crystal, symmetry, method, remark, result
FeRh2V3, Cmmm, r2SCAN, -, magnetic moment 0.00 μB/formula unit
NiIn7Si4F24, P-42m, PBE0, the magnetic order is undecided, net magnetic moment per f.u. 1.00 μ_B
kagome FeSn, P6/mmm, PBE, -, total spin moment 0.00 μB/formula unit
BaLaH2OI, P4/nmm, r²SCAN+rVV10, -, magnetic moment 0.00 μB per formula unit